HSE06 hybrid DFT run on cesium copper mercury fluoride Cs3CuHg2F9 [C2/m] finished: theoretical smallest direct band-gap energy E_g,dir = 3.03 eV, theoretical band gap with SOC = 2.64 eV
GGA-PBEsol run on NaH3Se2O6 [P21/c] finished: theoretical smallest direct band-gap energy E_g,dir = 4.44 eV [expt.: optical gap 4.95 eV (α, single crystal, 293 K, optical absorption edge)]
HSE06 hybrid DFT run on K2BiIO6 [Fm-3m] finished: theoretical smallest direct band-gap energy E_g,dir = 3.19 eV, theoretical band gap with SOC = 1.95 eV, theoretical direct band gap with SOC = 3.03 eV
HSE06 hybrid DFT run on francium rubidium lutetium fluoride Fr2RbLuF6 [Fm-3m] finished: theoretical smallest direct band-gap energy E_g,dir = 7.79 eV, theoretical band gap with SOC = 7.56 eV, theoretical direct band gap with SOC = 7.61 eV